First-principles data

* Na2CmF6 (P-3, no. 147): DFT (r2SCAN) electrons per atom (filled shells, Cm 6d) 1.1, band centre from the valence band top (filled shells, Cm 6d) -3.00 eV, electrons per atom (filled shells, Cm 5f) 6.6, band centre from the valence band top (filled shells, Cm 5f) -1.28 eV, electrons per atom (filled shells, F 2p) 5.6, band centre from the valence band top (filled shells, F 2p) -1.92 eV
* CoSr2PoO6 (P21/c, no. 14): r²SCAN+U electrons per atom (filled shells, Co 3d) 7.1, band centre from the valence band top (filled shells, Co 3d) -2.74 eV, electrons per atom (filled shells, Po 6p) 1.3, band centre from the valence band top (filled shells, Po 6p) -5.34 eV, electrons per atom (filled shells, O 2p) 5.1, band centre from the valence band top (filled shells, O 2p) -2.50 eV
* Ti2Zr2Sc (P4/mbm, no. 127): DFT (r2SCAN) electrons per atom (filled shells, Sc 3d) 1.7, band centre from the Fermi level (filled shells, Sc 3d) -1.19 eV, electrons per atom (filled shells, Zr 4d) 3.3, band centre from the Fermi level (filled shells, Zr 4d) -1.30 eV, electrons per atom (filled shells, Ti 3d) 2.9, band centre from the Fermi level (filled shells, Ti 3d) -1.17 eV
* Ce2OCl3 (C2/m, no. 12): r²SCAN+U electrons per atom (filled shells, Cl 3p) 5.4, band centre from the valence band top (filled shells, Cl 3p) -5.24 eV
* Ir2NiGe3 (R-3c, no. 167): DFT (r2SCAN) electrons per atom (filled shells, Ge 4p) 2.7, band centre from the Fermi level (filled shells, Ge 4p) -4.11 eV
* SnMn3O6 (Pc, no. 7): r²SCAN+U electrons per atom (filled shells, Mn 3d) 5.0, band centre from the valence band top (filled shells, Mn 3d) -3.43 eV, electrons per atom (filled shells, Sn 5s) 0.6, band centre from the valence band top (filled shells, Sn 5s) -7.60 eV, electrons per atom (filled shells, Sn 5p) 0.9, band centre from the valence band top (filled shells, Sn 5p) -5.23 eV
* AlAg2Sr (Pnma, no. 62): DFT (r2SCAN) electrons per atom (filled shells, Ag 4d) 9.8, band centre from the Fermi level (filled shells, Ag 4d) -5.27 eV, electrons per atom (filled shells, Al 3p) 3.0, band centre from the Fermi level (filled shells, Al 3p) -2.22 eV
* Sn2Ag7Mg2Sb (Cmmm, no. 65): DFT (r2SCAN) electrons per atom (filled shells, Ag 4d) 9.8, band centre from the Fermi level (filled shells, Ag 4d) -5.01 eV, electrons per atom (filled shells, Sn 5s) 1.7, band centre from the Fermi level (filled shells, Sn 5s) -7.45 eV, electrons per atom (filled shells, Sn 5p) 3.5, band centre from the Fermi level (filled shells, Sn 5p) -2.85 eV
* WP4O13 (P-1, no. 2): r²SCAN+rVV10 electrons per atom (filled shells, W 5d) 3.1, band centre from the valence band top (filled shells, W 5d) -5.79 eV, electrons per atom (filled shells, P 3p) 1.1, band centre from the valence band top (filled shells, P 3p) -5.69 eV, electrons per atom (filled shells, O 2p) 4.9, band centre from the valence band top (filled shells, O 2p) -3.29 eV
* MnBC5O5Cl2 (Fdd2, no. 43): r²SCAN+U+rVV10 electrons per atom (filled shells, O 2p) 4.4, band centre from the valence band top (filled shells, O 2p) -5.50 eV, electrons per atom (filled shells, Cl 3p) 5.2, band centre from the valence band top (filled shells, Cl 3p) -2.42 eV
* C6H8N4 (Pna21): r²SCAN+rVV10 electrons per atom (filled shells, C 2p) 2.5, band centre from the valence band top (filled shells, C 2p) -5.73 eV, electrons per atom (filled shells, H 1s) 0.5, band centre from the valence band top (filled shells, H 1s) -7.37 eV, electrons per atom (filled shells, N 2p) 4.0, band centre from the valence band top (filled shells, N 2p) -5.07 eV
* SrY2In3 (P4/mmm): DFT (r2SCAN) electrons per atom (filled shells, Y 4d) 2.1, band centre from the Fermi level (filled shells, Y 4d) -2.09 eV, electrons per atom (filled shells, In 5s) 1.3, band centre from the Fermi level (filled shells, In 5s) -5.66 eV, electrons per atom (filled shells, In 5p) 2.4, band centre from the Fermi level (filled shells, In 5p) -1.93 eV